{"formula": "C14H18N4O4S2", "sg": "P-1", "xc": "r2SCAN+rVV10", "number of electrons in occupied 2p states per C atom": 2.8, "centre of gravity of the occupied C 2p states with respect to the top of the valence band [eV]": -4.93, "number of electrons in occupied 1s states per H atom": 0.6, "centre of gravity of the occupied H 1s states with respect to the top of the valence band [eV]": -5.56, "number of electrons in occupied 2p states per O atom": 4.6, "centre of gravity of the occupied O 2p states with respect to the top of the valence band [eV]": -3.83}
{"formula": "HgCa2P2", "sg": "I4/mmm", "xc": "PET-OMat-S (machine-learned potential)", "wavenumber of the lowest-lying optical phonon at the Brillouin zone centre (negative if imaginary) [cm^-1]": 55.48}
{"formula": "CuPt2Mn", "sg": "I4/mmm", "xc": "r2SCAN meta-GGA", "absolute value of eQV_zz/h at the copper nucleus [MHz]": 10.7, "frequency of the uppermost Cu NQR line [MHz]": 5.38}
{"formula": "Tl3ICl2", "sg": "Immm", "xc": "r2SCAN+rVV10", "distance to the convex hull [meV/atom]": 52, "E_coh per atom [eV per atom]": 2.86, "theoretical density [g cm⁻³]": 6.33, "SOC-corrected formation energy [eV per atom]": -0.913}
{"formula": "Ti3Te2Se2", "sg": "C2/m", "xc": "r2SCAN meta-GGA", "remark": "metallic, and in good metals electrons carry most of the heat", "B/G ratio": 1.37, "longitudinal speed of sound [km/s]": 4.25, "vt [km/s]": 2.58, "mean sound speed [km/s]": 2.85, "θD [K]": 300, "minimum lattice thermal conductivity [W/m·K]": 0.65}
{"formula": "CuAlGeTe4", "sg": "I-4", "xc": "r2SCAN+rVV10", "ΔEf [eV per atom]": -0.25}
{"formula": "ScF3", "sg": "R-3c", "xc": "r2SCAN meta-GGA", "average second-order on-site IFC of Sc atoms [N/m]": 318, "average second-order on-site IFC of F atoms [N/m]": 114}
{"formula": "SrK2P4O12", "sg": "I-4", "case": "point defect N_O, 8g site at (0.05, 0.8, 0.57), under growth conditions most favorable to the defect", "xc": "r2SCAN with HSE06 band edges", "defect formation energy at the valence band maximum (q = +1) [eV]": 1.61, "defect formation energy at the valence band maximum (q = 0) [eV]": 2.19, "defect formation energy at the valence band maximum (q = -1) [eV]": 5.05}
{"formula": "CaF2", "sg": "Fm-3m", "case": "Y on Ca's site next to interstitial F", "xc": "PBE0", "remark": "the host may rearrange around Y_Ca–F_i(-1); the host may rearrange around Y_Ca–F_i(-2)", "(−/2−) thermodynamic transition level above the valence band edge [eV]": 9.67}
{"formula": "L12 Co3Ta", "sg": "Pm-3m", "case": "+2.25% shear, axes [001] and [110]", "xc": "EAM (force field)", "strain energy [meV/atom]": 2.241, "shear stress [GPa]": 2.588}
{"formula": "ErGdH2Br4", "sg": "P-6m2", "xc": "r2SCAN+rVV10", "remark": "4f levels left out", "distance to the convex hull [meV/atom]": 3, "theoretical density [g cm⁻³]": 6.11, "net moment μ_net not counting the erbium 4f electrons [μB per formula unit]": 0.00}
{"formula": "Au2V4CN", "sg": "P-3m1", "xc": "PBEsol+SOC", "DOS near EF (about ±0.2 eV) [states/eV per atom]": 0.623}